{"formula": "Cd2SSe", "sg": "R-3m", "xc": "CHGNet 0.3.0 (machine-learned potential)", "volume of the conventional unit cell (hexagonal axes) [Å³]": 269.3, "number of formula units Z": 3, "volume per atom [Å³]": 22.44}
{"formula": "orthorhombic Pd₂Sn₃Sr₃", "sg": "No. 63", "xc": "r²SCAN", "volume of the conventional unit cell (32 atoms) [Å³]": 881.6}
{"formula": "hexagonal FrI₃Mg", "sg": "No. 194", "xc": "B3PW91", "unit cell volume [Å³]": 444.2, "number of formula units Z": 2}
{"formula": "cubic CCl₃La₃", "sg": "No. 214", "xc": "r²SCAN", "volume of the conventional unit cell (Z = 8) [Å³]": 1472, "volume per atom [Å³]": 26.28}
{"formula": "monoclinic As₃Ba", "sg": "No. 14", "xc": "r2SCAN+rVV10", "volume of the unit cell (Z = 4) [Å³]": 456.0}
{"formula": "KAcSiS4", "sg": "Ama2", "xc": "HSEsol", "volume of the conventional unit cell [Å³]": 709.8, "number of formula units Z": 4}
{"formula": "CaPtF4", "sg": "I4/mcm", "xc": "r²SCAN", "cell volume V [Å³]": 328.8, "number of atoms in the cell": 24}
{"formula": "monoclinic CoO₅SrTe", "sg": "No. 15", "xc": "r²SCAN", "volume of the conventional unit cell [Å³]": 434.0, "number of formula units Z": 4, "volume per atom [Å³]": 13.56}
{"formula": "hexagonal BaSn₃", "sg": "No. 194", "xc": "r²SCAN", "cell volume [Å³]": 258.3, "number of formula units Z": 2}
{"formula": "orthorhombic CdNSc₂", "sg": "No. 63", "xc": "r²SCAN", "volume of the conventional unit cell [Å³]": 264.2, "number of formula units Z": 4}
{"formula": "rhombohedral B₁₂N₂Zn", "sg": "No. 166", "xc": "r²SCAN", "unit-cell volume (hexagonal axes) [Å³]": 339.3, "number of formula units Z": 3}
{"formula": "rhombohedral MgSe₂Zn", "sg": "No. 160", "xc": "PET-OMAD-S (machine-learned potential)", "unit cell volume (hexagonal axes) [Å³]": 290.7, "number of formula units Z": 3, "volume per atom [Å³]": 24.22}
{"formula": "MoWVReS8", "sg": "Cm", "xc": "r2SCAN+D3(BJ)", "volume of the conventional unit cell (Z = 2) [Å³]": 421.2, "volume per atom [Å³]": 17.55}
{"formula": "Ti3NbSn2C2", "sg": "P3m1", "xc": "r²SCAN", "unit cell volume (Z = 1) [Å³]": 120.6}
{"formula": "orthorhombic AuPd₂V", "sg": "No. 69", "xc": "PBEsol", "cell volume [Å³]": 235.5, "number of atoms in the cell": 16}
{"formula": "monoclinic Cd₂HgSe₄Zn", "sg": "No. 7", "xc": "PBE", "unit cell volume [Å³]": 452.4, "number of formula units Z": 2}
{"formula": "monoclinic Al₄SnSrTe₈", "sg": "No. 5", "xc": "PBE0", "cell volume V (28 atoms) [Å³]": 917.8}
{"formula": "tetragonal HfRb₄S₄", "sg": "No. 121", "xc": "r²SCAN", "volume of the unit cell (Z = 2) [Å³]": 810.3, "volume per atom [Å³]": 45.02}
{"formula": "MnHf4N5", "sg": "I4/m", "xc": "r²SCAN", "volume of the conventional unit cell [Å³]": 229.0, "number of formula units Z": 2}
{"formula": "tetragonal Cu₂PdPt", "sg": "No. 123", "xc": "EAM (force field)", "volume of the unit cell (Z = 1) [Å³]": 52.10, "volume per atom [Å³]": 13.02}
{"formula": "CuSbSe", "sg": "Pmn21", "xc": "rev-vdW-DF2", "volume of the unit cell [Å³]": 128.7, "number of formula units Z": 2}
{"formula": "tetragonal GeSb₂Te₄", "sg": "No. 119", "xc": "PBEsol", "volume of the conventional unit cell (Z = 2) [Å³]": 427.3}
{"formula": "tetragonal MoTaV", "sg": "No. 129", "xc": "MACE-MPA-0 (machine-learned potential)", "volume of the conventional unit cell [Å³]": 95.66, "number of formula units Z": 2, "volume per atom [Å³]": 15.94}
{"formula": "Cr3B4", "sg": "Immm", "xc": "PBEsol", "unit cell volume [Å³]": 108.9, "number of atoms in the cell": 14}
{"formula": "B1 AsY", "xc": "PBE", "volume of the unit cell [Å³]": 197.8, "number of formula units Z": 4}
{"formula": "cubic IrMo₂", "sg": "No. 225", "xc": "PBE", "conventional cell volume (12 atoms) [Å³]": 218.5}
{"formula": "trigonal CuPt₇Zn", "sg": "No. 149", "xc": "HSE06", "unit cell volume (9 atoms) [Å³]": 131.8}
{"formula": "rhombohedral AgGaMg₂", "sg": "No. 160", "xc": "PBEsol", "unit-cell volume (hexagonal axes, 12 atoms) [Å³]": 222.5, "volume per atom [Å³]": 18.54}
{"formula": "cubic ordered Ta₀.₅Nb₀.₅Fe₂", "sg": "No. 216", "xc": "r²SCAN", "volume of the conventional unit cell [Å³]": 324.7, "number of atoms in the cell": 24}
{"formula": "hexagonal N₃Nb₂V", "sg": "No. 187", "xc": "r²SCAN", "unit cell volume [Å³]": 121.7, "number of atoms in the cell": 12}
{"formula": "hcp Mg", "xc": "PET-MAD-S 1.6 (machine-learned potential)", "volume of the unit cell [Å³]": 45.53, "number of atoms in the cell": 2}
{"formula": "orthorhombic EuGa₃Ni₂", "sg": "No. 63", "xc": "r²SCAN", "cell volume V (24 atoms) [Å³]": 394.6}